First-principles data

YbCN3H3 [P63/m] | DFT-PBE | theoretical density: 4.56 g/cc | formation energy ΔEcp relative to the most competing phases: 68 meV per atom | cohesive energy Ec: 4.52 eV atom⁻¹ | total DOS at the Fermi energy: 0.32 per eV per atom
CsMnVBr6 [P3m1] | r²SCAN+U+rVV10 | theoretical density: 3.86 g/cc | formation energy ΔEcp relative to the most competing phases: 47 meV per atom
Na-Ba-Nd-Zn compound NaBa₇Nd₄Zn₂₄ [Cm] | DFT-r2SCAN | theoretical density: 5.84 g/cc | total DOS at the Fermi energy: 0.687 per eV per atom
Hf-Zr-Rh compound HfZr₅Rh₃ [Fmmm] | DFT-r2SCAN | theoretical density: 8.78 g/cc | formation energy ΔEcp relative to the most competing phases: 24 meV per atom | cohesive energy Ec: 6.27 eV atom⁻¹ | total DOS at the Fermi energy: 1.29 per eV per atom
MoMnCo4Ga2 [P4/mmm] | DFT-r2SCAN | theoretical density: 8.89 g/cc | cohesive energy Ec: 4.38 eV atom⁻¹ | total DOS at the Fermi energy: 0.325 per eV per atom
FeRhSi [Pnma] | DFT-r2SCAN | theoretical density: 8.04 g/cc | cohesive energy Ec: 5.42 eV atom⁻¹ | total DOS at the Fermi energy: 0.47 per eV per atom
Si₅Sn [R32] | DFT-PBEsol | theoretical density: 4.147 g/cc | mean nearest-neighbour distance: 2.618 Å | a-axis lattice constant: 5.942 Å | cell length c: 10.18 Å | mean bond length between the Si site and its 12 nearest neighbours: 2.996 Å
La3O2NSe [R3m] | DFT-r2SCAN | theoretical density: 6.38 g/cc | formation energy ΔEcp relative to the most competing phases: 27 meV per atom | cohesive energy Ec: 6.37 eV atom⁻¹
YP₂O₆F [C2] | DFT (LDA) | theoretical density: 3.28 g/cc
lanthanum orthophosphate [P6₄22] | DFT-PBE | theoretical density: 3.91 g/cc | formation energy ΔEcp relative to the most competing phases: -135 meV per atom | cohesive energy Ec: 6.38 eV atom⁻¹; vs expt.: LaPO4 (monazite, P21/c): density 5.08 g/cm³ (calculated from cell)
Zr-Zn compound ZrZn [Pm3̄m] | DFT-r2SCAN | theoretical density: 7.09 g/cc | formation energy ΔEcp relative to the most competing phases: -30 meV per atom | cohesive energy Ec: 3.90 eV atom⁻¹ | total DOS at the Fermi energy: 0.16 per eV per atom
MoSCl [F-43m] | r²SCAN+rVV10 | theoretical density: 4.76 g/cc | formation energy ΔEcp relative to the most competing phases: -40 meV per atom | cohesive energy Ec: 4.60 eV atom⁻¹